With r²SCAN, we obtain for BeZnSeTe in P2221 a unit cell volume of 181.1 Å³ and a number of atoms in the cell of 8.
With OFR2, we obtain for Rb2P3N3 in Fmmm, orthorhombic a unit cell volume of 770.9 Å³ and a number of atoms in the cell of 32.